Computed values

[PET-OMat-S (machine-learned potential)] Ti2ZrNi4Sb4 (space group I-42m): volume of the unit cell = 422.9 Å³, number of atoms in the cell = 22